Simulation summary

Compound  Symmetry  Functional  Result
BaO7P2Zn  P-1  r2SCAN+rVV10  cell volume V 281.8 Å³; number of formula units Z 2; volume per atom 12.81 Å³
As5Br4Ca10Cl  R-3m  DFT-PBE  cell volume V (hexagonal axes) 1737 Å³; number of atoms in the cell 60
La4O27Ti2W7  Cmmm  DFT-r2SCAN  cell volume V 1055 Å³; number of formula units Z 2
TiTaMo4  F-43m  DFT-PBEsol  cell volume V (24 atoms) 396.6 Å³